Q: What does r2SCAN+rVV10 give for amorphous TiGaLaHfOx (Ti:Ga:La:Hf = 65:13:12:10) (remark: a learned potential made the glass)?
A: The high-frequency dielectric constant is 4.99 and the total static dielectric constant is 28.1.

Q: What does r2SCAN+rVV10 give for amorphous SiAlCaOx (Si:Al:Ca = 54:33:13) (remark: a learned potential made the glass; the cells have voids)?
A: The high-frequency dielectric constant is 2.37 and the total static dielectric constant is 6.19.

Task: estimate the r2SCAN+rVV10 result for amorphous Ga/Sn-doped In2O3 (17 cation % Ga and 5 cation % Sn) (remark: a learned potential made the glass).
Answer: high-frequency dielectric constant 4.38 and total static dielectric constant 16.0

Task: estimate the r2SCAN+rVV10 result for amorphous TaBiOx (Ta:Bi = 57:43) (remark: a learned potential made the glass).
Answer: high-frequency dielectric constant 4.79 and total static dielectric constant 29.2

Task: estimate the r2SCAN+rVV10 result for amorphous NbTiWZrOx (Nb:Ti:W:Zr = 38:28:18:16) (remark: a learned potential made the glass).
Answer: high-frequency dielectric constant 4.54 and total static dielectric constant 21.2

Task: estimate the r2SCAN+rVV10 result for amorphous Hf95Al5 oxynitride with 14% N (remark: a learned potential made the glass).
Answer: high-frequency dielectric constant 4.83 and total static dielectric constant 22.5